Calculated properties

Calculations on SrNiBN [P4/nmm] with DFT (r2SCAN) yield a volume of 13.2 Å³/atom.